DFT results

1. ordered Ti0.2Zr0.8 (I4/m, No. 87): HSE06 (remark: without LO-TO splitting) maximum zone-center phonon frequency (no LO-TO splitting) 194 cm-1
2. HfTaGe (Ima2): MACE-MPA-0 (machine-learned potential) (remark: without LO-TO splitting) maximum zone-center phonon frequency (no LO-TO splitting) 219 cm-1